Formula & Space group & Theory & Result \\
\hline
La3NiGa & C2/m & r²SCAN & ω$_p$ 2.16 eV; square root of the mean-square Fermi velocity 2.21 ×10⁵ m/s; resistivity–mean free path product (ρλ) 25.7 ×10⁻¹⁶ Ω m²; minimum plasma energy ħω_p 1.97 eV; largest principal value of ω$_p$ 2.38 eV; resistivity × MFP along the best axis 23.3 ×10⁻¹⁶ Ω m² \\
rhombohedral Rh$_2$Au$_2$Zn$_3$ & R$\bar{3}$m, No. 166 & r²SCAN & ω$_p$ 5.23 eV; square root of the mean-square Fermi velocity 8.28 ×10⁵ m/s; resistivity–mean free path product (ρλ) 15.6 ×10⁻¹⁶ Ω m²; minimum plasma energy ħω_p 5.15 eV; largest principal value of ω$_p$ 5.28 eV; resistivity × MFP along the best axis 15.6 ×10⁻¹⁶ Ω m² \\
tetragonal ScTaRu$_2$ & P4/mmm, No. 123 & r²SCAN & ω$_p$ 4.44 eV; square root of the mean-square Fermi velocity 7.92 ×10⁵ m/s; resistivity–mean free path product (ρλ) 20.1 ×10⁻¹⁶ Ω m²; minimum plasma energy ħω_p 4.30 eV; largest principal value of ω$_p$ 4.70 eV; resistivity × MFP along the best axis 18.2 ×10⁻¹⁶ Ω m² \\
tetragonal La$_2$ScSnC & P4/mmm, No. 123 & r²SCAN & ω$_p$ 2.82 eV; square root of the mean-square Fermi velocity 3.48 ×10⁵ m/s; resistivity–mean free path product (ρλ) 22.3 ×10⁻¹⁶ Ω m²; minimum plasma energy ħω_p 2.69 eV; largest principal value of ω$_p$ 3.05 eV; resistivity × MFP along the best axis 19.7 ×10⁻¹⁶ Ω m² \\
tetragonal Ag$_4$ZnAl$_3$ & I4/mmm, No. 139 & r²SCAN & ω$_p$ 7.52 eV; square root of the mean-square Fermi velocity 11.0 ×10⁵ m/s; resistivity–mean free path product (ρλ) 10.5 ×10⁻¹⁶ Ω m²; minimum plasma energy ħω_p 7.50 eV; largest principal value of ω$_p$ 7.53 eV; resistivity × MFP along the best axis 10.4 ×10⁻¹⁶ Ω m² \\
tetragonal La$_2$MgPt$_4$Sn$_3$ & P$\bar{4}$m2, No. 115 & r²SCAN & ω$_p$ 3.65 eV; square root of the mean-square Fermi velocity 4.82 ×10⁵ m/s; resistivity–mean free path product (ρλ) 19.2 ×10⁻¹⁶ Ω m²; minimum plasma energy ħω_p 2.33 eV; largest principal value of ω$_p$ 4.16 eV; resistivity × MFP along the best axis 15.0 ×10⁻¹⁶ Ω m² \\
Mg2Ag4In & P1 & r²SCAN & ω$_p$ 5.56 eV; square root of the mean-square Fermi velocity 8.84 ×10⁵ m/s; resistivity–mean free path product (ρλ) 14.7 ×10⁻¹⁶ Ω m²; minimum plasma energy ħω_p 5.32 eV; largest principal value of ω$_p$ 5.76 eV; resistivity × MFP along the best axis 13.9 ×10⁻¹⁶ Ω m² \\
orthorhombic Ba$_6$RhPt & Amm2, No. 38 & r2SCAN+rVV10 & ω$_p$ 1.91 eV; square root of the mean-square Fermi velocity 2.77 ×10⁵ m/s; resistivity–mean free path product (ρλ) 41.3 ×10⁻¹⁶ Ω m²; minimum plasma energy ħω_p 1.60 eV; largest principal value of ω$_p$ 2.15 eV; resistivity × MFP along the best axis 32.5 ×10⁻¹⁶ Ω m² \\
MoCr & Pm-3m & r²SCAN & ω$_p$ 6.48 eV; square root of the mean-square Fermi velocity 6.79 ×10⁵ m/s; resistivity–mean free path product (ρλ) 8.39 ×10⁻¹⁶ Ω m²; spin polarization of the current -24 % \\
orthorhombic Mg$_3$FeRh$_4$ & Pmmm, No. 47 & r²SCAN & ω$_p$ 4.46 eV; square root of the mean-square Fermi velocity 5.82 ×10⁵ m/s; resistivity–mean free path product (ρλ) 15.4 ×10⁻¹⁶ Ω m²; minimum plasma energy ħω_p 2.27 eV; largest principal value of ω$_p$ 6.11 eV; resistivity × MFP along the best axis 8.47 ×10⁻¹⁶ Ω m² \\
orthorhombic Pd$_2$InSn & Imma, No. 74 & r²SCAN & ω$_p$ 5.25 eV; square root of the mean-square Fermi velocity 8.19 ×10⁵ m/s; resistivity–mean free path product (ρλ) 15.8 ×10⁻¹⁶ Ω m²; minimum plasma energy ħω_p 5.18 eV; largest principal value of ω$_p$ 5.32 eV; resistivity × MFP along the best axis 14.9 ×10⁻¹⁶ Ω m² \\
CaBi3O7 & Pnma & r²SCAN & ω$_p$ 1.51 eV; square root of the mean-square Fermi velocity 2.32 ×10⁵ m/s; resistivity–mean free path product (ρλ) 52.1 ×10⁻¹⁶ Ω m²; minimum plasma energy ħω_p 0.26 eV; largest principal value of ω$_p$ 2.22 eV; resistivity × MFP along the best axis 24.4 ×10⁻¹⁶ Ω m² \\
Er4PdGa12 & Im-3m & r²SCAN & ω$_p$ 3.54 eV; square root of the mean-square Fermi velocity 6.60 ×10⁵ m/s; resistivity–mean free path product (ρλ) 28.2 ×10⁻¹⁶ Ω m² \\
rhombohedral YTi$_2$Rh$_4$Al & R$\bar{3}$m, No. 166 & r²SCAN & ω$_p$ 3.69 eV; square root of the mean-square Fermi velocity 2.78 ×10⁵ m/s; resistivity–mean free path product (ρλ) 11.0 ×10⁻¹⁶ Ω m²; minimum plasma energy ħω_p 3.10 eV; largest principal value of ω$_p$ 3.96 eV; resistivity × MFP along the best axis 9.80 ×10⁻¹⁶ Ω m² \\
hexagonal Sc$_6$CoSb$_2$ & P$\bar{6}$2m, No. 189 & r²SCAN & ω$_p$ 2.02 eV; square root of the mean-square Fermi velocity 2.40 ×10⁵ m/s; resistivity–mean free path product (ρλ) 31.2 ×10⁻¹⁶ Ω m²; minimum plasma energy ħω_p 1.51 eV; largest principal value of ω$_p$ 2.77 eV; resistivity × MFP along the best axis 17.2 ×10⁻¹⁶ Ω m² \\
monoclinic Y$_4$GeSb$_2$As & P2/m, No. 10 & r2SCAN+rVV10 & ω$_p$ 3.26 eV; square root of the mean-square Fermi velocity 5.85 ×10⁵ m/s; resistivity–mean free path product (ρλ) 28.7 ×10⁻¹⁶ Ω m²; minimum plasma energy ħω_p 3.03 eV; largest principal value of ω$_p$ 3.37 eV; resistivity × MFP along the best axis 26.9 ×10⁻¹⁶ Ω m² \\